| compound | space group | system | method | Seebeck coefficient S at T = 300 K and doping concentration 1e+18 cm⁻³ [uV/K] | Seebeck coefficient S at T = 300 K and doping concentration 1e+19 cm⁻³ [uV/K] | Seebeck coefficient S at T = 300 K and doping concentration 1e+20 cm⁻³ [uV/K] | Seebeck coefficient S at T = 300 K and doping concentration 1e+21 cm⁻³ [uV/K] |
|---|---|---|---|---|---|---|---|
| Au3AsS3 | R3c | conduction electrons | r2SCAN + spin-orbit coupling | -475 | -287 | -153 | -40 |
| PbBrCl | Pnma | valence-band holes | HSE06 + spin-orbit coupling | 624 | 426 | 236 | 100 |